Calculated properties

NaOsF8 [P4/nmm] by r²SCAN => Néel transition temperature 8.2 K, molecular-field ordering temperature 18 K, Weiss temperature θW -13 K, energy width of the spin-wave spectrum 10 meV, max. magnon speed 5.8 km s⁻¹, minimum spin-wave velocity 1.8 km s⁻¹
K3Tl3AgBr8 [C2/m] by r2SCAN+rVV10 => Néel transition temperature 4.9 K, molecular-field ordering temperature 7.1 K, Weiss temperature θW -10 K, energy width of the spin-wave spectrum 4.5 meV
Ti2NiPt [P4/mmm] by r²SCAN => Néel transition temperature 143 K, molecular-field ordering temperature 290 K, Weiss temperature θW 233 K, energy width of the spin-wave spectrum 584 meV
La2CuZrO6 [P2_1/m, #11] by r²SCAN => Néel transition temperature 187 K, molecular-field ordering temperature 354 K, Weiss temperature θW -175 K